Simulation summary

[r²SCAN] NiTaTi in Fddd, #70: magnitude of the Ta quadrupole coupling constant = 1646 MHz, frequency of the uppermost Ta NQR line = 333 MHz, Vzz(Ni) = -3.49 ×10²¹ V/m², (Vxx − Vyy)/Vzz at the Ni site = 0.84, magnitude of the Ni quadrupole coupling constant = 13.7 MHz, frequency of the uppermost Ni NQR line = 7.59 MHz
[r²SCAN+rVV10] face-centered cubic aluminum(100)/bcc chromium(100) junction: work of separation = 3.36 J/m², shortest interatomic distance across the interface = 2.50 Å, contact potential difference Φ(Al) − Φ(Cr) = 0.526 eV
[r²SCAN] InNi₂Sr in Pmma, #51: avg. Bader vol. (Sr) = 19.1 Å³, avg. Bader vol. (Ni) = 15.4 Å³, avg. Bader vol. (In) = 29.8 Å³
[DD-RSH-CAM] cubic Sc2O3 in Ia-3, interstitial Ru (remark: further charges may be stable): (+/0) defect level above the top of the valence band = 5.74 eV, (+/0) defect level below the bottom of the conduction band = 1.55 eV